formula & symmetry & case & functional & result \\
\hline
Mg3NiO4 & Pm-3m & - & harmonic phonons (r2SCAN+U, with PBEsol+U's Born charges) & ratio of upper to lower edge of the lowest phonon band gap (r2SCAN+U, 1 if no gap) 1; vibrational zero-point energy at the r2SCAN+U level 70.9 meV/atom; r2SCAN+U vibrational entropy S_vib at 298 K 117.6 J/(mol K); vibrational heat capacity C_v at 298 K from r2SCAN+U harmonic phonons 150.4 J/(mol K) \\
MgFe6Ge4 & R-3m & (0001) surface, 13.0 Å film & PBEsol+DMFT & electronic specific heat coefficient 272.2 mJ/(mol K²) \\